First-principles data

formula; symmetry; functional; ΔE_f [eV/atom]; lab value
PdMg3Tl2O8; R-3m; DFT (r2SCAN); -1.7; -
IrPtGeSi; Pm; SevenNet-0 (machine-learned potential); -0.6; -
niobium pentaiodide (NbI5); P2_1/c; SevenNet-0+D3(BJ) (machine-learned potential); -0.8; NbI5 (phase not stated): formation enthalpy -268.6 kJ/mol (298 K)
Sr4AsSbBr2; P2/m; DFT (r2SCAN); -1.8; -